Calculations on FeIr6Al (space group P4/mmm) (spins 120° spiral) with vdW-DF-cx yield a theoretical energy band gap of 0.0 eV.
With r²SCAN, we obtain for LiAuF6 (space group R-3, No. 148) an average Li Bader charge of 0.93 e, an average Au Bader charge of 2.25 e and an average F Bader charge of -0.53 e.